DFT-r2SCAN predicts that AlNi6Ta (No. 123) has a R at λ = 450 nm of 59 %, a R at λ = 550 nm of 62 %, a R at λ = 633 nm of 68 % and a R at λ = 650 nm of 68 %. DFT-r2SCAN gives CaHf2O8Te (No. 65) an ε∞ of 3.96, an ε_ion of 11.6, an index of refraction (n) of 1.99, a birefringence Δn of 0.121, a reflectance in the transparent region below the gap of 0.110 and an electronic polarizability of 18.0 Å³ per formula unit.